First-principles data

Crystal, Space group, Case, Functional, Remark, Result
cubic tripotassium antimonide, Fm-3m, "K-site vacancy, site 8c at 0.25 0.25 0.25, in the growth that favours it most", r²SCAN+rVV10 with HSE06 band edges, further charges may be stable, formation energy with the Fermi level at midgap -0.20 eV
GdMg3, Fm-3m, -, DFT-r2SCAN, -, C_abs/V of a small sphere in water (400–700 nm) 18 μm²/μm³; C_abs/V of a small sphere in water (700–1350 nm) 4.5 μm²/μm³
cubic perovskite NaMoO3, -, -, DFT-r2SCAN, -, transparency bandwidth above the lowest plasmon energy 1.24 eV; bandwidth of hyperbolic dispersion 0.00 eV; C* 88; L* 70; a* 43; b* 77
Ca2RhIr3P4, P-4m2, -, DFT-r2SCAN, -, mean net atomic charge of Ca from Bader analysis 1.41 e; mean net atomic charge of Rh from Bader analysis -0.20 e; mean net atomic charge of Ir from Bader analysis -0.63 e; mean net atomic charge of P from Bader analysis -0.18 e
Ba4RhCuZn2, P-6m2, -, r²SCAN+rVV10, -, unscreened Drude ħω_p 2.30 eV; localized surface plasmon resonance quality factor −ε_1/ε_2 at 633 nm 0.45; solar absorptance of an opaque sample 43 %; daylight transmission at 10 nm thickness 40 %; spectral width of the indefinite-permittivity range 0.00 eV
CaPtCuGa2, P4/nmm, -, DFT-r2SCAN, -, C_abs/V of a small sphere in water (400–700 nm) 25 μm²/μm³; C_abs/V of a small sphere in water (700–1350 nm) 3.8 μm²/μm³
LaNi2Zn3, Pnma, -, DFT-r2SCAN, -, bulk modulus B_0 88 GPa
PON, I212121, (100) surface, DFT-r2SCAN, -, surface ionisation energy 8.72 eV